Within ensemble Monte Carlo (on r2SCAN's valleys corrected by HSE06), Si2BP (space group #122) (bands: hse06, direction: fastest, kelvin: 300, field: 100, length: 50) is found to have a maximum drift velocity of electrons of 1.64 10⁷ cm/s, a field at which electrons reach 90% of their maximum velocity of 23 kV/cm, a fall of the electrons' velocity between the field of its maximum and twice that field of 4 %, a drift velocity of electrons at 100 kV/cm of 1.60 10⁷ cm/s, a mean energy of electrons at 100 kV/cm of 0.262 eV and a mean velocity of electrons over their first 50 nm at 100 kV/cm of 2.02 10⁷ cm/s.
Within ensemble Monte Carlo (on r2SCAN's valleys corrected by HSE06, with an input set by hand), chalcopyrite BeSnP2 (bands: hse06, direction: fastest, kelvin: 300, field: 100, length: 50, height: 0.45) (remark: with an input chosen by hand) is found to have a maximum drift velocity of electrons of 1.343 10⁷ cm/s, a field at which electrons reach 90% of their maximum velocity of 50 kV/cm, a fall of the electrons' velocity between the field of its maximum and twice that field of 12 %, a drift velocity of electrons at 100 kV/cm of 1.32 10⁷ cm/s, a mean energy of electrons at 100 kV/cm of 0.263 eV and a mean velocity of electrons over their first 50 nm at 100 kV/cm of 1.64 10⁷ cm/s.
Within ensemble Monte Carlo (on r2SCAN's valleys corrected by HSE06), BeAlAsTe (space group P63mc) (bands: hse06, direction: fastest, kelvin: 300, field: 100, length: 50) is found to have a maximum drift velocity of electrons of 1.19 10⁷ cm/s, a field at which electrons reach 90% of their maximum velocity of 69 kV/cm, a fall of the electrons' velocity between the field of its maximum and twice that field of 12 %, a drift velocity of electrons at 100 kV/cm of 1.17 10⁷ cm/s, a mean energy of electrons at 100 kV/cm of 0.124 eV and a mean velocity of electrons over their first 50 nm at 100 kV/cm of 1.21 10⁷ cm/s.
InGaSe3 (space group #160) (bands: hse06, direction: fastest, kelvin: 300, field: 100, length: 50) was studied in ensemble Monte Carlo (on r2SCAN's valleys corrected by HSE06), where its maximum drift velocity of electrons equals 1.63 10⁷ cm/s, its field at which electrons reach 90% of their maximum velocity equals 20 kV/cm, its field at the electrons' peak velocity equals 28 kV/cm, its fall of the electrons' velocity between the field of its maximum and twice that field equals 31 %, its drift velocity of electrons at 100 kV/cm equals 0.81 10⁷ cm/s and its mean energy of electrons at 100 kV/cm equals 0.780 eV.
KYCd2Te4 (space group #164) (bands: hse06, direction: fastest, kelvin: 300, field: 100, length: 50) was studied in ensemble Monte Carlo (on r2SCAN's valleys corrected by HSE06), where its maximum drift velocity of electrons equals 0.60 10⁷ cm/s, its field at which electrons reach 90% of their maximum velocity equals 88 kV/cm, its drift velocity of electrons at 100 kV/cm equals 0.58 10⁷ cm/s, its mean energy of electrons at 100 kV/cm equals 0.149 eV, its mean velocity of electrons over their first 50 nm at 100 kV/cm equals 0.59 10⁷ cm/s and its electron mobility along the field by Monte Carlo equals 71 cm²/(V s).